{"formula": "monoclinic Zn7Al3", "sg": "C2/m, monoclinic", "xc": "DFT (r2SCAN)", "worst-axis resistivity scaling figure of merit ρ0 × λ [×10⁻¹⁶ Ω m²]": 7.45}
{"formula": "CuGa0.767Sc0.233O2", "sg": "R-3m, rhombohedral", "case": "disordered solid solution", "xc": "hybrid DFT (HSE06)", "calculated SOC-corrected band gap [eV]": 2.71, "calculated minimum direct band gap over the sampled k-points [eV]": 3.88, "calculated band-gap bowing [eV]": 0.76}
{"formula": "Gd6MnSi2S14", "sg": "P3", "xc": "DFT (r2SCAN)", "electron effective mass mn* (density of states) [m0]": 2.3, "electron effective density of states (Nc) at 300 K [cm^-3]": 9e+19, "energy offset of the next same-spin conduction band [eV]": 0.09, "effective hole mass [m0]": 14, "effective hole mass for density of states calculations [m0]": 11, "effective density of states in the valence band at 300 K [cm^-3]": 8.7e+20}
{"formula": "monoclinic La4MgTe7", "sg": "Cm, monoclinic", "xc": "r2SCAN+rVV10", "average QTAIM atomic volume of La [Å^3]": 23.7, "average QTAIM atomic volume of Mg [Å^3]": 7.0, "average QTAIM atomic volume of Te [Å^3]": 44.7}